Computed values

* C15 HfV<sub>2</sub>: HSEsol local spin moment on V 1.58 μB
* A15 V<sub>3</sub>Sn: RPBE local spin moment on V 0.00 μB